Calculated properties

AsBaPd [P2_13]; DFT-r2SCAN; density ρ: 6.77 g/cm³; energy above the convex hull of competing phases: 5 meV/atom; E_coh: 4.06 eV per atom; density of states at the Fermi energy: 0.28 per eV per atom